| formula | symmetry | theory | result |
|---|---|---|---|
| orthorhombic Cu3Ge | - | r2SCAN | elastic modulus c11 228 GPa; elastic modulus c12 109 GPa; elastic modulus c13 113 GPa; elastic modulus c22 202 GPa; elastic modulus c23 112 GPa; elastic modulus c33 204 GPa |
| ZnMnF4 | C2/c | r2SCAN+U | elastic modulus c11 149 GPa; elastic modulus c12 17.3 GPa; elastic modulus c13 65.9 GPa; elastic modulus c22 96.9 GPa; elastic modulus c23 38.9 GPa; elastic modulus c33 150 GPa |
| SrCaN | C2/m | r2SCAN+rVV10 | elastic modulus c44 30.0 GPa; elastic modulus c55 8.3 GPa; elastic modulus c66 4.9 GPa; elastic modulus c15 8.6 GPa; elastic modulus c25 -3.5 GPa; elastic modulus c35 -16.7 GPa |
| Nb2RuPt | P4/mmm | r2SCAN | elastic modulus c11 307 GPa; elastic modulus c12 227 GPa; elastic modulus c13 191 GPa; elastic modulus c33 403 GPa; elastic modulus c44 124 GPa; elastic modulus c66 128 GPa |